With r2SCAN meta-GGA, we obtain for the (201) surface of Ta2V2C3 (C2/m) a surface energy per unit area of 2.31 J/m^2.